Task: estimate the r²SCAN result for a (031)-oriented surface of Cs2S2 (dicesium disulfide) (No. 71).
Answer: surface formation energy 0.14 J/m2

Q: What does r²SCAN give for Ba4Zr3TiO12 (P4/mmm) (remark: has imaginary modes; without LO-TO splitting)?
A: The highest optical phonon frequency at Γ is 720 cm^-1.

Q: What does HSE06 + SOC give for the interface of InxGa1−xAs (x = 0.125) with AlxGa1−xAs (x = 0.9375) (substrate: GaAs(001))?
A: The CBO (Al0.9375Ga0.0625As − In0.125Ga0.875As) is 0.284 eV, the VBO (In0.125Ga0.875As − Al0.9375Ga0.0625As) is 0.595 eV, the theoretical Eg(In0.125Ga0.875As) is 1.09 eV and the theoretical Eg(Al0.9375Ga0.0625As) is 1.97 eV.

Q: What does PBEsol give for Zr substituting for Hf in HfTi3Nb2N6 (P4/mmm) (1 in 4)?
A: The DOS near EF (about ±0.4 eV) is 0.417 states/eV per atom.

Task: estimate the r²SCAN result for La4CoAg (No. 11).
Answer: average Bader volume per La atom 29.3 Å3, average Bader volume per Co atom 25.3 Å3 and average Bader volume per Ag atom 35.2 Å3

Q: What does r²SCAN give for SrNiGe2 (No. 63)?
A: The plasma frequency along the a axis is 4.6 eV, the plasma frequency along the b axis is 3.3 eV and the plasma frequency ωp along c is 5.4 eV.

Task: estimate the r2SCAN+U shifted to the HSE06 gap result for Li2FeP2O7 (No. 15).
Answer: RI (long-wavelength limit) 1.57, ε∞ 2.47, RI at 589 nm 1.59, optical birefringence (λ → ∞) 0.007, refractive-index anisotropy at 589 nm 0.007 and Abbe value 60

Q: What does r²SCAN give for Ti3Se4 (No. 12)?
A: The max. atomic-sphere spin moment ms is 0.77 Bohr magnetons.